Calculated properties

Within DFT (r2SCAN), BaSbF7 (P-1) is found to have an electron Fröhlich coupling constant of 6.70 and a mean LO phonon frequency ω_LO of 30 meV.

V3IBr7 (Cm) was studied in r2SCAN+U+rVV10, where its cell volume per atom equals 28.1 Å^3/atom.

Within DFT (r2SCAN), Ca4AlSi3 (Pmm2) is found to have an ω_p of 2.42 eV, an rms electron group velocity at E_F of 5.07 ×10⁵ m/s, a figure of merit ρ_0λ of 44.7 ×10⁻¹⁶ Ω m², a minimum plasma frequency of 0.68 eV, an ω_p,max of 3.32 eV and a ρλ product along the best axis of 23.4 ×10⁻¹⁶ Ω m².

Within r2SCAN+rVV10, SrCaNi (P21/m) is found to have a shear modulus G of 9.2 GPa, an E-modulus of 24.0 GPa, a Poisson ratio (ν) of 0.30, a density of 3.23 g cm⁻³, an inverse volume compressibility of 19.8 GPa and an elastic anisotropy index Aᵁ of 6.8.

KAlTe2 (I-42d) was studied in r2SCAN+rVV10, where its total magnetic moment per atom equals 0.00 μ_B/atom.

Tl3La2HoS6 (C2/m) was studied in r2SCAN+rVV10, where its electron effective mass at 6° from the normal to the bc plane equals 0.65 m_e, its effective electron mass in the b direction equals 0.97 m_e and its electron effective mass at 6° from the c axis equals 1.8 m_e.

Li2InSbBr6 (R-3) was studied in r2SCAN+rVV10, where its electric field gradient asymmetry η at the antimony nucleus equals 0.00, its Sb quadrupolar coupling constant C_Q (absolute value) equals 17.3 MHz, its highest NQR transition frequency for Sb equals 5.19 MHz, its EFG tensor eigenvalue V_zz for Br equals 21.6 ×10²¹ V/m², its electric field gradient asymmetry η at the bromine nucleus equals 0.19 and its Br quadrupolar coupling constant C_Q (absolute value) equals 161 MHz.

Within HSE12, In3Al2AsSb4 (R3m) (at 1 GPa) is found to have a theoretical E_gap of 0.60 eV.

Within DFT (r2SCAN), Na4U3NpN8 (R-3m) is found to have a stiffness coefficient c11 of 293 GPa, a stiffness coefficient c12 of 124 GPa, a stiffness coefficient c13 of 26.4 GPa, a stiffness coefficient c33 of 103 GPa, a stiffness coefficient c44 of 26.1 GPa and a stiffness coefficient c14 of 15.9 GPa.

Within DFT (r2SCAN), Sr8Al7 (P213) is found to have a number of 3p electrons per aluminum atom in filled states of 2.9 and a barycentre of the filled part of the Al 3p band referenced to the Fermi energy of -1.64 eV.

Within hybrid DFT (HSE06), Cs2Tl3F5 (C2/m) is found to have a theoretical E_gap of 3.52 eV.

Within DFT (r2SCAN), O_i in a-Ga2O3 (mean of the individual site values) (remark: the same calculation in HSE06 failed its lab check; a learned potential made the glass) is found to have an E(+1/0) - E_VBM of 0.66 eV, an E(0/-1) - E_VBM of 1.49 eV, an E(-1/-2) - E_VBM of 1.14 eV, an E(0/-2) - E_VBM of 1.31 eV and an E(+1/-2) - E_VBM of 1.10 eV.

Within an independent-particle absorption spectrum (r2SCAN, shifted to HSE06's gap), TiGeO4 (I41md) is found to have a theoretical optical absorption edge minus bandgap of 0.82 eV, a Δn(589 nm) of 0.141 and an index of refraction at 589 nm of 2.28.

Within MS2, Nb_Sn in beta-NaFeO2-type magnesium tin nitride (substitution level 1/8) (remark: doubtful: it includes the strain energy of another functional's geometry) is found to have a ΔE_sub of -1.23 eV.

Within DFT (r2SCAN), HfVGa (Imma) is found to have a theoretical band gap including spin-orbit coupling of 0.00 eV.

Within MACE-MPA-0 (machine-learned potential), SrMgS2O8 (R-3) (+3% biaxial strain in the (0001) plane, other dimensions held) is found to have a lowest optical phonon frequency at Γ (imaginary shown as negative) of -47.78 cm-1.

YGeSbO5 (Pbca) was studied in DFT (r2SCAN), where its E_above_hull equals 0.0 meV/atom, its cohesive energy of the solid equals 5.50 eV/atom, its density equals 5.47 g cm⁻³ and its heat of formation with spin-orbit effects included equals -2.398 eV/atom.

Within DFT (r2SCAN), Ag2Cr3Hf4Si3O24 (R32) is found to have a total magnetic moment per atom of 0.00 μ_B/atom.

Within DFT (r2SCAN), CoPd7 (Fm-3m) is found to have a number of 3d electrons per cobalt atom in filled states of 7.5, a barycentre of the filled part of the Co 3d band referenced to the Fermi energy of -2.81 eV, a number of 4d electrons per palladium atom in filled states of 9.3 and a barycentre of the filled part of the Pd 4d band referenced to the Fermi energy of -2.73 eV.

Within r2SCAN shifted to the HSE06 gap, Li3Dy2ErSe6 (C2/m) is found to have a RI (long-wavelength limit) of 2.47, a high-frequency dielectric constant ε_∞ of 6.09, an index of refraction at 589 nm of 2.63, a Δn (long-wavelength limit) of 0.109, a Δn(589 nm) of 0.150 and a photon energy at which the direct absorption coefficient reaches 1 μm⁻¹ of 3.54 eV.

Within DFT (r2SCAN), Sc4B3Bi (Cm) (remark: the magnetic order is undecided) is found to have a maximum on-site magnetic moment of 0.12 μB, a magnetic polarization J of 0.01 T and an absolute spin polarisation at the Fermi level of 2 %.

Mg14NbSb (Amm2) was studied in DFT (r2SCAN), where its N(E_F) equals 0.40 per eV per atom.

Bi2MgZrO6 (R3) was studied in DFT (r2SCAN), where its EFG tensor eigenvalue V_zz for Mg equals 0.68 ×10²¹ V/m², its electric field gradient asymmetry η at the magnesium nucleus equals 0.00, its Mg quadrupolar coupling constant C_Q (absolute value) equals 3.28 MHz, its highest NQR transition frequency for Mg equals 0.985 MHz, its EFG tensor eigenvalue V_zz for Zr equals 6.38 ×10²¹ V/m² and its electric field gradient asymmetry η at the zirconium nucleus equals 0.00.

VMoN2 (P63/mmc) was studied in DFT (r2SCAN), where its cell volume per atom equals 9.6 Å^3/atom.

The (116) surface plane of ZrIn2 (I41/amd) (ZrIn2-terminated, with ZrIn2 beneath) was studied in DFT (r2SCAN), where its electron work function equals 4.21 eV.

a TmTl(100)/CoAl2O4(100) junction was studied in r2SCAN+rVV10 (remark: this method failed a lab check: work of separation), where its W_sep equals 4.33 J/m2.

Within r2SCAN+U, SnV(PO4)2 (P21/m) is found to have a hole eff. mass (a direction) of 14 m_e.

Within r2SCAN+U, Sr4Mn3Ge3O15 (P63/m) is found to have a total magnetic moment per atom of 0.44 μ_B/atom.

Within HSE12, MgZnCd5Te7 (Cm) (under 4 GPa) is found to have a theoretical E_g (direct) of 2.383 eV.

CuSbO3F (P-1) was studied in hybrid DFT (HSE06), where its theoretical E_g^dir equals 2.84 eV and its theoretical band gap including spin-orbit coupling equals 2.74 eV.

Sc8PTe4S3 (R-3m) was studied in DFT (r2SCAN), where its bare conduction-electron plasma energy E_p equals 2.72 eV, its minimum unscreened plasma energy over polarizations equals 1.54 eV, its lowest-energy plasmon equals 17.83 eV, its fraction of incident sunlight absorbed by an opaque specimen equals 54 %, its visible transmittance T_vis at a film thickness of 10 nm equals 43 % and its energy width ΔE of the hyperbolic window equals 0.57 eV.

Within GFN1-xTB (tight binding), V3MoC4 (P4/mmm) (same cell size and shape as V3CrC4) is found to have a bulk modulus B_0 of 324 GPa.